Computed values

Ag$_{3}$PS$_{4}$ (I-42m, tetragonal) by r2SCAN+rVV10 -> unit cell volume 341.1 Å³, number of formula units Z 2
CsLu$_{2}$F$_{7}$ (Cmmm, orthorhombic) by HSE06 -> unit-cell volume (20 atoms) 344.0 Å³
KAg$_{3}$O$_{4}$ (Pm-3n, cubic) by r2SCAN -> unit cell volume (16 atoms) 214.2 Å³
LiBH$_{4}$ (P6$_{3}$mc, hexagonal) by r2SCAN -> unit-cell volume 95.28 Å³, number of formula units Z 2
Cd$_{5}$PbS$_{4}$Se$_{2}$ (P3m1, trigonal) by PBEsol -> conventional cell volume (12 atoms) 327.4 Å³
MgCdTe2 (P-4m2) by PBEsol -> volume of the conventional unit cell 135.0 Å³, number of atoms in the cell 4
RuOS (Pmn2$_{1}$, orthorhombic) by SevenNet-l3i5 (machine-learned potential) -> unit cell volume (Z = 2) 79.08 Å³
SnGeSi7C3 (Cm) by PBEsol -> volume of the conventional unit cell (Z = 2) 370.7 Å³
PdNi (Pm-3m, cubic) by HSE06 -> unit-cell volume 26.33 Å³, number of formula units Z 1, volume per atom 13.17 Å³
Ba$_{2}$VN$_{3}$ (Cmce, orthorhombic) by r2SCAN -> volume of the conventional unit cell 886.1 Å³, number of atoms in the cell 48, volume per atom 18.46 Å³
ZrCu$_{2}$In (Fm-3m, cubic) by PBEsol -> cell volume 255.5 Å³, number of formula units Z 4
CsRbAgBi (Amm2, orthorhombic) by PET-MAD-S 1.6 (machine-learned potential) -> volume of the unit cell 669.6 Å³, number of atoms in the cell 16, volume per atom 41.85 Å³
Sr3CaN2Br2 (Pm) by PET-OMAD-S (machine-learned potential) -> unit cell volume 182.3 Å³, number of atoms in the cell 8
Sr$_{2}$LuFeO$_{6}$ (Fm-3m, cubic) by r2SCAN (remark: not the ground state) -> unit cell volume 503.1 Å³, number of atoms in the cell 40, volume per atom 12.58 Å³
ordered TlCd$_{0.5}$Zn$_{0.5}$F$_{3}$ (P4/mmm, tetragonal) by LDA -> cell volume V (10 atoms) 146.2 Å³
Cd$_{3}$HfRh$_{8}$ (P3m1, trigonal) by PET-MAD-S 1.6 (machine-learned potential) -> volume of the unit cell 194.4 Å³, number of formula units Z 1
CdAl$_{2}$GeO$_{6}$ (P-3m1, trigonal) by MACE-MPA-0+D3(BJ) (machine-learned potential) -> cell volume V (10 atoms) 109.3 Å³, volume per atom 10.93 Å³
MgGa$_{2}$O(BO$_{3}$)$_{2}$ (C2, monoclinic) by HSE06 -> cell volume 297.6 Å³, number of atoms in the cell 24
chalcopyrite CdSnAs$_{2}$ by r2SCAN -> unit cell volume 453.9 Å³, number of atoms in the cell 16
half-Heusler TaFeSb by PBEsol -> cell volume V (Z = 4) 204.2 Å³
MnCo4 (P-1) by MACE-MPA-0 (machine-learned potential) (remark: doubtful) -> volume of the unit cell (5 atoms) 57.50 Å³
PtCuSn$_{2}$ (P-3m1, trigonal) by r2SCAN -> unit cell volume (Z = 1) 78.04 Å³, volume per atom 19.51 Å³
HgP$_{6}$ON$_{10}$ (C2/m, monoclinic) by r2SCAN+rVV10 -> cell volume V 394.2 Å³, number of atoms in the cell 36
NaLaZr$_{2}$O$_{6}$ (I-42m, tetragonal) by r2SCAN -> conventional cell volume (Z = 2) 271.3 Å³, volume per atom 13.56 Å³